Calculated properties

| Crystal | Symmetry | Method | Result |
|---|---|---|---|
| GaB2NSb2 | P3m1 | DFT (PBEsol) | cell volume 96.81 Å³; number of formula units Z 1; volume per atom 16.13 Å³ |
| Hf3V2Ga3 intermetallic | P6_3/mcm | r2SCAN meta-GGA | conventional cell volume (16 atoms) 276.5 Å³; volume per atom 17.28 Å³ |
| copper(II) monofluorophosphate (CuPO3F) | P2_1/c | r2SCAN+U | conventional cell volume (Z = 4) 321.8 Å³ |
| Si2GeSn | R3m | PET-OMAD-S (machine-learned potential) | unit cell volume (hexagonal axes, 12 atoms) 288.2 Å³ |
| Lu2HfN3 (lutetium hafnium nitride) | P-3m1 | r2SCAN meta-GGA | volume of the unit cell 75.44 Å³; number of formula units Z 1 |
| In2AlGaTe4 (indium aluminum gallium telluride) | Cm | DFT-LDA | unit cell volume 464.5 Å³; number of formula units Z 2; volume per atom 29.03 Å³ |
| Na2FeCdAs2 (sodium iron cadmium arsenide) | P-4m2 | DFT (PBEsol) | unit cell volume 124.0 Å³; number of formula units Z 1 |
| PdAu2Cu2Zn2 intermetallic | C2/m | DFT (PBEsol) | volume of the conventional unit cell (14 atoms) 197.7 Å³ |
| YAu2 intermetallic | I4/mmm | r2SCAN+rVV10 | unit-cell volume (Z = 2) 123.1 Å³; volume per atom 20.52 Å³ |
| Cu5Ag intermetallic | P2/m | DFT (PBEsol) | cell volume 73.49 Å³; number of formula units Z 1 |
| Er2Sn2O7 | Fd-3m | r2SCAN meta-GGA | unit cell volume (Z = 8) 1102 Å³; volume per atom 12.52 Å³ |
| La2Y2Pt3 intermetallic | I2_13 | r2SCAN meta-GGA | conventional cell volume (28 atoms) 713.4 Å³; volume per atom 25.48 Å³ |
| MgSi2H2Br2 | R-3m | r2SCAN+rVV10 | unit cell volume (hexagonal axes, 21 atoms) 438.7 Å³; volume per atom 20.89 Å³ |
| Zn7S5SeTe | R3m | DFT (PBEsol) | unit cell volume (hexagonal axes) 719.1 Å³; number of atoms in the cell 42; volume per atom 17.12 Å³ |
| Pd3Pt2AuIn6 intermetallic | Immm | DFT (PBEsol) | volume of the unit cell 422.2 Å³; number of atoms in the cell 24 |
| LiCdN (lithium cadmium nitride) | R3m | PET-OMat-S (machine-learned potential) | unit cell volume (hexagonal axes) 273.1 Å³; number of formula units Z 6 |
| CaRuCuSi2 (calcium ruthenium copper silicide) | I-4m2 | PET-MAD-S 1.6 (machine-learned potential) | cell volume 162.2 Å³; number of formula units Z 2 |
| Sr4Mn4O11 | Cm | r2SCAN+U | conventional cell volume 472.3 Å³; number of formula units Z 2 |
| PdAuCu2In8 intermetallic | I4/mmm | HSE06 hybrid DFT | unit cell volume (Z = 2) 527.8 Å³ |
| NaZnAs | P4/nmm | r2SCAN meta-GGA | conventional cell volume (6 atoms) 121.0 Å³ |
| Cu2CdGeSe2S2 | C2 | HSE06 hybrid DFT | cell volume 346.9 Å³; number of atoms in the cell 16 |
| SiGe2N4 | P2_1/m | PET-OMAD-S (machine-learned potential) | unit-cell volume 164.0 Å³; number of atoms in the cell 14 |
| AgLuS2 (silver lutetium sulfide) | R-3m | WC | unit cell volume (hexagonal axes, Z = 3) 237.7 Å³ |
| MgZr4N6 (magnesium zirconium nitride) | C2 | HSE06 hybrid DFT | unit cell volume 279.8 Å³; number of formula units Z 2; volume per atom 12.72 Å³ |
| Pd2AuGe (palladium gold germanide) | Pnma | r2SCAN meta-GGA | unit cell volume (16 atoms) 258.2 Å³ |
| Hf2ZrCP | R3m | PET-MAD-S 1.6 (machine-learned potential) | unit cell volume (hexagonal axes) 259.9 Å³; number of formula units Z 3; volume per atom 17.33 Å³ |
| Na4SeS3 | P3m1 | HSE06 hybrid DFT | conventional cell volume (8 atoms) 185.1 Å³ |
| AlGaV2O8 (aluminum gallium vanadium oxide) | Cm | r2SCAN+rVV10 | cell volume V 261.3 Å³; number of atoms in the cell 24 |
| layered LiTiO2 | - | r2SCAN meta-GGA | cell volume (hexagonal axes) 109.6 Å³; number of formula units Z 3 |
| NiHI3 | P-1 | r2SCAN+U+rVV10 | cell volume 282.2 Å³; number of atoms in the cell 10; volume per atom 28.22 Å³ |
| Ga2AlGe3As3O18 | P42nm | r2SCAN+rVV10 | conventional cell volume (54 atoms) 497.9 Å³ |
| HfSe6(P2Se6) | P1 | r2SCAN+rVV10 | volume of the unit cell 444.3 Å³; number of formula units Z 1; volume per atom 29.62 Å³ |